Computed values

Q: What does PET-OMat-S (machine-learned potential) give for Pd9Fe2Hf (space group No. 123) (ε_biax = +1% in the (110) plane)?
A: The volume is 15.4 Å³ per atom.

Task: estimate the r2SCAN meta-GGA result for Tl2NpO2F4 (space group C2/m).
Answer: electron effective mass m_n* (density of states) 16 m_e, N_c at 300 K 1.6e+21 cm^-3, CB1–CB2 separation within the CBM spin channel 0.04 eV, exchange splitting between the conduction band minima of the two spin channels 0.21 eV, m*_DOS,h 14 m_e and effective density of states for holes at T = 300 K 1.3e+21 cm^-3

Task: estimate the r2SCAN+rVV10 result for the (2-1-13) surface of TlCu3In7Te12I (space group R3) (remark: may be polar).
Answer: surface energy per unit area 0.46 J m⁻²

Task: estimate the r2SCAN+rVV10 result for USr3S7 (space group No. 44).
Answer: electron effective mass m_n* (density of states) 5.8 m_e, N_c at 300 K 3.5e+20 cm^-3, CB1–CB2 separation within the CBM spin channel 0.10 eV, exchange splitting between the conduction band minima of the two spin channels 0.06 eV, effective mass of a hole (m*_h) 3.2 m_e and m*_DOS,h 3.9 m_e

Q: What does r2SCAN+SOC give for holes in the valence band of AlCa2SbO6 (space group No. 14)?
A: The peak τ-scaled power factor σS²/τ at 300 K is 17 ×10¹⁰ W/(m K² s), the peak τ-scaled power factor σS²/τ at 600 K is 33 ×10¹⁰ W/(m K² s) and the peak τ-scaled power factor σS²/τ at 900 K is 37 ×10¹⁰ W/(m K² s).

Q: What does r2SCAN+SOC give for NiFe2Mo (space group No. 119)?
A: The magnetocrystalline anisotropy energy per unit volume is -0.35 MJ/m³, the magneto-crystalline anisotropy energy E_MCA is -0.054 meV per magnetic atom and the magnetization due to electron spin is 0.88 T.

Q: What does r2SCAN meta-GGA give for Al3Pt4Ca2Si (space group No. 115)?
A: The Fermi-level density of states is 0.45 per eV per atom.

Q: What does r2SCAN meta-GGA give for Ti3CrGaSe8 (space group No. 160)?
A: The volume is 22.1 Å³ per atom.

Q: What does GGA-PBEsol give for defect chalcopyrite Ga2CdTe4 (temperature: 300)?
A: The κ_lat,c (300 K, BTE, PBEsol) is 3.06 W/m·K.

Task: estimate the vdW-DF2 result for K2RbI3 (space group No. 164).
Answer: hole conductivity effective mass (directional harmonic mean) 1.069 m_e, arithmetic mean of the Voigt and Reuss shear moduli 6.24 GPa, E_Hill 16.02 GPa, elastic stiffness constant C11 20.22 GPa and elastic stiffness constant C12 6.64 GPa

Q: What does a hydrogen-like model (on r2SCAN's band mass) give for a Li atom occupying a Sc lattice site (Li_Sc) in Sc2Se3 (space group No. 70) (remark: a hydrogen-like estimate)?
A: The E_A − E_V is 0.01 eV and the trap depth of the deepest defect level, relative to the nearest band edge is 0.06 eV.

Q: What does r2SCAN+SOC give for CaSr2Ba3Te6 (space group No. 12)?
A: The σ/τ at zero doping and T = 900 K is 0.00025 ×10¹⁸ per Ω m s.

Q: What does r2SCAN meta-GGA give for TiAlKO4 (space group No. 159)?
A: The m_e* is 0.98 m_e.

Q: What does r2SCAN meta-GGA give for InRhZr (space group No. 189)?
A: The ε″ (interband, 3 eV) is 17 and the ε″ (interband, 5 eV) is 9.3.

Task: estimate the r2SCAN meta-GGA result for scheelite-type AgTcO4 (space group I41/a).
Answer: silver phonon band centre 74 cm^-1, technetium phonon band centre 285 cm^-1 and oxygen phonon band centre 426 cm^-1

Task: estimate the r2SCAN meta-GGA result for CuBiO3 (space group No. 62).
Answer: rms displacement of O along the a axis at 298 K 0.100 Å, rms displacement of O along the b axis at 298 K 0.103 Å and rms vibrational amplitude of oxygen in the c direction at 298 K 0.121 Å

Task: estimate the r2SCAN+rVV10 with HSE06 band edges result for Te4O9 (0001) covered by NbRh3 (111) (remark: this method failed a lab check: a barrier's change between two metals on one substrate).
Answer: φ_Bn 1.01 eV and φ_Bp 2.61 eV

Q: What does HSE06 hybrid DFT give for a vacant Ag site (Va_Ag) in AgBaSeF (space group No. 129)?
A: The (0/−) CTL above the VBM is 0.07 eV and the (0/−) CTL below the CBM is 2.19 eV.

Q: What does r2SCAN+U give for CrF3 (space group No. 227)?
A: The Weiss temperature is -42 K.
Experimentally, CrF3 (R-3c) has a Curie-Weiss temperature of -124 K.

Task: estimate the r2SCAN+SOC result for electrons as charge carriers in Sc4GeTe4 (space group No. 12) (remark: The undoped crystal's own electrons and holes change the coefficient by 10 μV/K or more up to 10²⁰ per cm³ at 300 K, up to 10²¹ at 600 K and up to 10²¹ at 900 K, and the second set's often at heavier doping and lower temperature too. Those values hang on the overlap, and on giving electrons and holes the same relaxation time. r2SCAN can close a real gap. HSE06 gives these bands no gap).
Answer: thermopower at 600 K for a doping level of 1e+18 cm⁻³ -31 μV/K, thermopower at 600 K for a doping level of 1e+19 cm⁻³ -32 μV/K, thermopower at 600 K for a doping level of 1e+20 cm⁻³ -35 μV/K and thermopower at 600 K for a doping level of 1e+21 cm⁻³ -37 μV/K

Task: estimate the r2SCAN meta-GGA result for Ru3La2Ge (space group No. 166).
Answer: ε″ (interband, 0.5 eV) 74, ε″ (interband, 0.75 eV) 66, ε″ (interband, 1 eV) 58, ε″ (interband, 1.25 eV) 44, ε″ (interband, 1.5 eV) 39 and ε″ (interband, 2 eV) 21

Q: What does HSE06+SOC give for CaRh2Si2 (space group I4/mmm)?
A: The Seebeck coefficient at zero doping and T = 300 K is 1 μV/K, the Seebeck coefficient at zero doping and T = 600 K is 2 μV/K and the Seebeck coefficient at zero doping and T = 900 K is 3 μV/K.

Q: What does r2SCAN+D3(BJ) give for a sheet of HgI2 (space group I41/amd) (1 layer)?
A: The cleavage energy E_cl is 0.23 J m⁻².

Q: What does rev-vdW-DF2 give for a two-dimensional crystal of AuPS2 (space group No. 6) (1-layer)?
A: The cleavage energy E_cl is 0.34 J m⁻².